r2SCAN+U, at the ground state's structure gives Cs$_2$BaSrI$_6$ (cesium barium strontium iodide) (space group P2$_1$/c, monoclinic) an estimated depth of the Ce³⁺ 5d level below the conduction band edge of 2.10 eV.
r2SCAN+U, at the ground state's structure predicts that Na2TlGdCl6 (space group R-3) has an estimated depth of the Ce³⁺ 5d level below the conduction band edge of 0.86 eV.